Calculated properties

Cs3Ba2PuO6 [C2/m] was studied in HSE06, where its calculated E_gap equals 3.08 eV. Within r²SCAN, Li6TeS2 [I4/mmm] is found to have a calculated E_gap of 2.81 eV. Ir3Rh3Pt2Al8 [Fmm2] (Fmm2 ordering, 57% unlike pairs) was studied in HSE06, where its calculated E_gap equals 0.00 eV. KBi2CuS4 [Cmc2_1] was studied in r2SCANh, where its calculated E_gap equals 1.50 eV.